First-principles data

* K5As2O4(N3)3 (space group Cm): r2SCAN+rVV10 cell volume 702.0 Å³, number of formula units Z 2, volume per atom 17.55 Å³
* rhombohedral In<sub>2</sub>Ga<sub>5</sub>Sb<sub>7</sub> (space group R3m, #160): PBEsol volume of the unit cell (hexagonal axes) 1272 Å³, number of formula units Z 3, volume per atom 30.28 Å³
* CaCl2-type CaBr<sub>2</sub>: PET-MAD-S 1.6 (machine-learned potential) cell volume V 198.3 Å³, number of formula units Z 2
* monoclinic Zr<sub>3</sub>MoHf<sub>2</sub>Ta<sub>2</sub>C<sub>4</sub>N<sub>4</sub> (space group C2/m, #12): r²SCAN cell volume V (Z = 2) 373.6 Å³, volume per atom 11.67 Å³
* LiMgN (space group F-43m): r²SCAN volume of the unit cell 121.9 Å³, number of atoms in the cell 12
* orthorhombic Y<sub>4</sub>BiTe<sub>3</sub> (space group Cmmm, #65): PBEsol volume of the conventional unit cell 458.8 Å³, number of formula units Z 2
* tetragonal Pt<sub>3</sub>AgIn<sub>2</sub> (space group P4/mmm, #123): mBEEF cell volume 100.3 Å³, number of formula units Z 1, volume per atom 16.71 Å³
* hexagonal HfCu<sub>2</sub> (space group P6/mmm, #191): PET-OMat-S (machine-learned potential) cell volume (3 atoms) 45.17 Å³
* tetragonal Sr<sub>4</sub>Al<sub>6</sub>MoO<sub>16</sub> (space group I-4m2, #119): r²SCAN unit cell volume (Z = 2) 849.4 Å³
* Pr2CdTiO6 (space group Fm-3m): PBEsol conventional cell volume 516.7 Å³, number of formula units Z 4, volume per atom 12.92 Å³
* trigonal Tl<sub>2</sub>TiF<sub>6</sub> (space group P-3m1, #164): r²SCAN unit-cell volume (9 atoms) 145.1 Å³
* monoclinic MnAs<sub>8</sub>Te (space group P2<sub>1</sub>/m, #11): r²SCAN cell volume V 511.0 Å³, number of atoms in the cell 20
* FeNi7 (space group C2/m): EAM (force field) unit-cell volume 175.6 Å³, number of formula units Z 2
* tetragonal TlSn<sub>2</sub>Sb (space group I-42d, #122): r²SCAN unit cell volume 590.1 Å³, number of atoms in the cell 16, volume per atom 36.88 Å³
* tetragonal Au<sub>2</sub>AgCd (space group P4/mmm, #123): HSE06 volume of the conventional unit cell (Z = 1) 72.86 Å³, volume per atom 18.21 Å³
* BaAgP (space group I41md): PBEsol cell volume V (Z = 4) 299.4 Å³